Simulation summary

| crystal | space group | theory | result |
|---|---|---|---|
| AuSrBa₄ | P2₁/m | MACE-MPA-0 (machine-learned potential) | unit-cell volume 635.0 Å³; number of atoms in the cell 12; volume per atom 52.91 Å³ |
| BiSn₅Se₆ | C2/m | r2SCAN | cell volume (24 atoms) 660.1 Å³; volume per atom 27.51 Å³ |
| Hg₂ZrHf | P4mm | HSE06 | cell volume V (4 atoms) 85.98 Å³; volume per atom 21.50 Å³ |
| Sn₃MoSe₈ | P3̄m1 | rev-vdW-DF2 | unit cell volume 306.1 Å³; number of atoms in the cell 12 |
| InNi₂Pd | P4/mmm | r2SCAN | unit cell volume (Z = 1) 55.58 Å³ |
| akimotoite (magnesium metasilicate) | - | r2SCAN | unit-cell volume (hexagonal axes) 262.8 Å³; number of formula units Z 6 |
| La₂MgSrO₅ | Immm | PBEsol | unit cell volume (Z = 2) 266.7 Å³ |
| ZnIr₂Hf₂ | P4/mbm | PBEsol | conventional cell volume 176.1 Å³; number of formula units Z 2 |